Computed values

Compound	Symmetry	Theory	Result
InOY3	P4/nmm, No. 129	r2SCAN meta-GGA	shear modulus 30.7 GPa; modulus of elasticity 80.9 GPa; Poisson's ratio σ 0.32; volumetric mass density 5.64 g/cm³; bulk modulus B 74.7 GPa; universal anisotropic index 8.3
Ag4Al5Ni	P3m1, No. 156	TPSS	calculated band gap 0.00 eV